Within r²SCAN, CuAl2-type FeGe₂ (uniaxial strain ε = +2% along [100]) (remark: doubtful: the average over energy may be far from the value at the Fermi level itself, and can even change the other way) is found to have a density of states within about 0.2 eV of the Fermi level of 0.387 states/eV per atom.

Within r²SCAN, FeB-type HfSi [#62] is found to have an interband ε2 (3 eV) of 14 and an interband ε2 (5 eV) of 13.

CICl2F3 [Cmce] was studied in r²SCAN+rVV10, where its electrons per atom (filled shells, C 2p) equals 1.3, its band centre from the valence band top (filled shells, C 2p) equals -9.11 eV, its electrons per atom (filled shells, I 5p) equals 3.9, its band centre from the valence band top (filled shells, I 5p) equals -3.29 eV, its electrons per atom (filled shells, Cl 3p) equals 5.4 and its band centre from the valence band top (filled shells, Cl 3p) equals -1.91 eV.

Within AMSET without the carriers' screening of phonons (r²SCAN's bands fitted to HSE06's, with spin-orbit coupling), MoTeSe [#164] (temperature: 900, bands: hse06, carriers: electrons, doping: 19) is found to have a mobility of electrons at 900 K by AMSET of 92 cm²/(V s), a mobility of electrons at 900 K by AMSET along the second-best axis of 102 cm²/(V s), a share of polar phonons in the pure crystal's scattering of electrons at 900 K of 82 %, a rate at which polar phonons scatter electrons in the pure crystal at 900 K of 18.7 per ps, a mobility with 10¹⁹ electrons per cm³ at 900 K by AMSET of 57 cm²/(V s) and a conductivity with 10¹⁹ electrons per cm³ at 900 K by AMSET of 92 S/cm.